Q: What does rev-vdW-DF2 give for H₂S in P4₂nm, tetragonal?
A: The volume of the conventional unit cell (Z = 2) is 85.39 Å³ and the volume per atom is 14.23 Å³.

Q: What does HSE give for Ti₃Si₄ (titanium silicide) in I4/mmm, tetragonal?
A: The volume of the conventional unit cell (14 atoms) is 203.2 Å³.

Task: estimate the HSE result for Zr₂PdAg₃Al₂ intermetallic in P3m1, trigonal.
Answer: unit cell volume (Z = 1) 145.4 Å³ and volume per atom 18.18 Å³

Q: What does BLYP give for Ni₆BSn₂ in Fm3̄m, cubic?
A: The cell volume is 474.0 Å³ and the number of formula units Z is 4.